First-principles data

Mn₆Ge [C2/m, no. 12] by DFT-r2SCAN => total magnetic moment per formula unit 0.00 μB
AuMnZrS₄ [Imma, no. 74] by DFT-PBEsol (remark: another spin order may be lower) => total magnetic moment per formula unit 3.62 μB
LiCoMn₂O₆ [C2/m, no. 12] by PBE+U => total magnetic moment per formula unit 0.00 μB
ScGeH [Cmcm, no. 63] by DFT-r2SCAN => total magnetic moment per formula unit 0.00 μB
Sr₂VInAl₂S₈ [P4̄2m, no. 111] by vdW-DF (remark: another spin order may be lower) => total magnetic moment per formula unit 2.00 μB
ScCo2Sn [Fm-3m] by OFR2 (remark: other calculations of this phase find no net moment) => total magnetic moment per formula unit 1.06 μB
Cu₃O₂F₂ [P2₁/c, no. 14] by DFT-r2SCAN (remark: doubtful: two programs disagree under PBEsol; other calculations of this phase find no net moment) => total magnetic moment per formula unit 3.00 μB
Pd₆CuGa₂ [P4₂/mnm, no. 136] by DFT-r2SCAN => total magnetic moment per formula unit 0.00 μB
CoZn₄ [I4/mmm, no. 139] by DFT-r2SCAN => total magnetic moment per formula unit 0.00 μB
NbSe₄ [P4/mcc, no. 124] by r2SCAN+rVV10 => total magnetic moment per formula unit 0.00 μB
MnTi4Te8 [R-3m] by r2SCAN+rVV10 => total magnetic moment per formula unit 6.95 μB
cubic perovskite CsCaCl3 [Pm-3m] by DFT-r2SCAN => total magnetic moment per formula unit 0.00 μB
manganese diphosphide (MnP₂) [Pnnm, no. 58] by DFT-r2SCAN => total magnetic moment per formula unit 0.00 μB
CdZn3Sb8 [C2] by DFT-r2SCAN => total magnetic moment per formula unit 0.00 μB
WMo₇F₄₈ [Immm, no. 71] by HSE06+D3 => total magnetic moment per formula unit 0.00 μB
beta-LiRhO₂ by DFT-HSE06 => total magnetic moment per formula unit 0.00 μB
Ti₄W₅Re₃Au₃ [I4mm, no. 107] by DFT-r2SCAN => total magnetic moment per formula unit 0.00 μB
ZnVO₃ [P1̄, no. 2] by DFT-r2SCAN => total magnetic moment per formula unit 1.0 μB
FeVSbO₆ [P4₂nm, no. 102] by DFT-r2SCAN => total magnetic moment per formula unit 0.00 μB
Bi₂CdSnS₅ [P3m1, no. 156] by DFT-r2SCAN => total magnetic moment per formula unit 0.00 μB
Sc₃MnPd₄ [P4/mmm, no. 123] by DFT-r2SCAN (remark: another spin order may be lower) => total magnetic moment per formula unit 3.61 μB
Au2TlPb3 [P-4m2] by DFT-r2SCAN => total magnetic moment per formula unit 0.00 μB
Zn₂InOF₅ [P2₁, no. 4] by r2SCAN+rVV10 => total magnetic moment per formula unit 0.00 μB
EuMg₂La [Fm3̄m, no. 225] by DFT-PBEsol (remark: another spin order may be lower) => total magnetic moment per formula unit 7.40 μB